DFT results

| compound | symmetry | system | theory | remark | surface energy [J/m²] |
|---|---|---|---|---|---|
| Y3Te2Se | I4/mmm | (110) facet, d_slab = 8.9 Å | DFT-HSE06 | doubtful: it includes the strain energy of another functional's geometry | 0.42 |
| LiInSn2Se6 | Cc | (010) facet | DFT-r2SCAN | - | 0.32 |
| Na2ZnPH | P2_1/m | (100) facet, d_slab = 12.0 Å | vdW-DF3-opt1 | doubtful: it includes the strain energy of another functional's geometry | 0.36 |
| LaPrFeN2 | Pnma | (001) facet | DFT-r2SCAN | - | 1.19 |
| WRu3 | I4/mmm | (100) facet, d_slab = 3.8 Å | AM05 | doubtful: it includes the strain energy of another functional's geometry | 3.53 |
| B19 MoRh | Pmma | (100) facet, d_slab = 13.1 Å | vdW-DF3-opt2 | doubtful: it includes the strain energy of another functional's geometry | 2.68 |
| C10H14CdN4O4 | P-1 | (021) surface, ending in N over H | r2SCAN+rVV10 | - | 0.30 |
| V3O7 | C2/c | (100) facet, outermost layer O, subsurface O and VO | r2SCAN+U | - | 0.45 |
| TiSe | Pnma | (100) facet, outermost layer Se, subsurface 2 Ti | DFT-r2SCAN | - | 1.21 |
| CaAuIn2 | Cmcm | (021) facet | DFT-r2SCAN | - | 0.78 |
| monoclinic TlGaSe2 | - | (11-2) facet | DFT-r2SCAN | perhaps lowered by a distortion | 0.23 |
| Ni3Pt4 | I4/mmm | (001) facet | DFT-r2SCAN | - | 1.79 |
| Ba3NiSb2O9 | P-3m1 | (0001) surface | DFT-r2SCAN | - | 1.00 |
| ScMgIn | P6_3/mmc | (10-10) facet | DFT-r2SCAN | - | 1.15 |
| ErOs | Pm-3m | (211) facet | DFT-PBEsol | perhaps lowered by a distortion | 1.65 |
| LiIn3GaP3TeS | C2 | (101) facet | r2SCAN+rVV10 | - | 0.73 |
| YbMgGe | Pnma | (100) surface, 3.6 Å film | DFT-PBEsol | - | 0.97 |
| Tm4Ni2InGe4 | C2/m | (100) surface, ending in half a plane of In over Ge | DFT-r2SCAN | - | 1.27 |
| MgScPd4Ga2 | R-3m | (10-10) surface, 5.1 Å film | SevenNet-0 (machine-learned potential) | - | 1.10 |
| Li4BaPd2 | P4_2/mnm | (301) facet | DFT-r2SCAN | - | 0.66 |
| CaTi2O4 | Cmcm | (001) facet | r2SCAN+rVV10 | - | 1.70 |
| chalcopyrite AgInS2 | I-42d | (101) surface | r2SCAN+rVV10 | - | 0.55 |
| KBaFeO3 | Cmce | (010) facet, outermost layer K, subsurface O | r2SCAN+U | - | 0.41 |
| Zr4Sn2CN | Pmma | (011) facet | DFT-r2SCAN | - | 1.41 |